First-principles data

LiZnH2 (space group P4/mmm) | DFT-PBEsol | cell volume (4 atoms): 35.86 Å³ | volume per atom: 8.964 Å³
Ca4ClF7 (space group Pm) | DFT-HSE06 | unit-cell volume (12 atoms): 190.3 Å³ | volume per atom: 15.86 Å³
RuCd₃Hg₈Te₁₂ (space group #1) | r2SCAN+rVV10 | unit cell volume (Z = 1): 815.8 Å³
LuMoO3 (space group P21/c) | DFT-r2SCAN | cell volume V: 474.4 Å³ | number of atoms in the cell: 40
NaGeI₃ (space group #160) | DFT (LDA) | volume of the conventional unit cell (hexagonal axes, Z = 3): 595.3 Å³
ZrBa₆Se₅S₃ (space group #42) | DFT-r2SCAN | conventional cell volume: 2139 Å³ | number of atoms in the cell: 60
AuCu3-type Sn₃Y (space group #221) | DFT-r2SCAN | cell volume V (Z = 1): 103.6 Å³
WTi (space group #11) | DFT-r2SCAN | volume of the unit cell: 64.43 Å³ | number of formula units Z: 2